Calculated properties

With HSE06+D3, we obtain for Li2O (space group Fm-3m) a conventional cell volume (Z = 4) of 88.56 Å³.